Simulation summary

r2SCAN+rVV10 predicts that TiGa3(101) on a MgCO3(10-14) substrate (remark: this method failed a lab check: work of separation) has a W_sep of 0.446 J m⁻².
r2SCAN+rVV10 predicts that HfIr3(100) on a tetragonal YSi2(001) substrate has a W_sep of 6.69 J m⁻², a minimum atom–atom distance between film and substrate of 2.33 angstrom and a contact potential difference (CPD) of 0.69 eV.
r2SCAN+rVV10 gives HoMg(110) on a Cs2O(0001) substrate (remark: this method failed a lab check: work of separation) a W_sep of 0.363 J m⁻².
r2SCAN+rVV10 gives Ag3Sn(001) on a Sc2S3(001) substrate (remark: this method failed a lab check: work of separation) a W_sep of 0.68 J m⁻².
r2SCAN+rVV10 predicts that CaI2(0001) on a CuBSe2(103) substrate has a W_sep of 0.184 J m⁻², a minimum atom–atom distance between film and substrate of 2.71 angstrom and an interface dipole of -0.375 eV.
r2SCAN+rVV10 gives PdCoO2(0001) on a Ti2InN(0001) substrate, fit 3 a W_sep of 6.43 J m⁻², a minimum atom–atom distance between film and substrate of 2.34 angstrom and a contact potential difference (CPD) of -0.0485 eV.
r2SCAN+rVV10 gives polar orthorhombic hafnia-type HfO2(210) with a Cd(0001) overlayer (remark: this method failed a lab check: a work of adhesion's change between two substrates) a W_sep of 0.75 J m⁻², a min(W_sep, 2γ_metal) of 0.75 J m⁻² and a Young–Dupré contact angle of 51 degrees.
r2SCAN+rVV10 gives AlB2-type YSi2(10-11) on a Ta2C(0001) substrate a W_sep of 3.87 J m⁻², a minimum atom–atom distance between film and substrate of 2.55 angstrom and a contact potential difference (CPD) of -0.951 eV.
r2SCAN+rVV10 gives hexagonal BN(0001) on a Bi2O2Te(112) substrate a W_sep of 0.329 J m⁻², a minimum atom–atom distance between film and substrate of 3.26 angstrom and an interface dipole of -0.396 eV.
r2SCAN+rVV10 gives Cu(100) on a Nb3Ge(100) substrate a W_sep of 3.59 J m⁻², a minimum atom–atom distance between film and substrate of 2.51 angstrom and a contact potential difference (CPD) of 0.56 eV.
r2SCAN+rVV10 gives Mg(10-11) on a RuAl(110) substrate a W_sep of 2.76 J m⁻², a minimum atom–atom distance between film and substrate of 2.59 angstrom and a contact potential difference (CPD) of -0.988 eV.
r2SCAN+rVV10 predicts that NbAu2(11-20) on a CoB(210) substrate has a W_sep of 3.81 J m⁻², a minimum atom–atom distance between film and substrate of 2.18 angstrom and a contact potential difference (CPD) of 0.01 eV.
r2SCAN+rVV10 gives I4/m Ti5Te4(110) on Fm-3m Cu(100), fit 2 a W_sep of 1.53 J m⁻², a minimum atom–atom distance between film and substrate of 2.56 angstrom and a contact potential difference (CPD) of -0.868 eV.
r2SCAN+rVV10 gives Fm-3m Pt(111) on P63mc MgTe(11-20) (remark: this method failed a lab check: work of separation) a W_sep of 1.66 J m⁻².
r2SCAN+rVV10 gives CoSi(110) on a HfMo2(110) substrate a W_sep of 4.65 J m⁻², a minimum atom–atom distance between film and substrate of 2.34 angstrom and a contact potential difference (CPD) of 0.98 eV.
r2SCAN+rVV10 gives CoSi2(110) with a Sn(100) overlayer a W_sep of 1.79 J m⁻², a Young–Dupré contact angle of 0 degrees and an interfacial spacing d of 2.22 angstrom.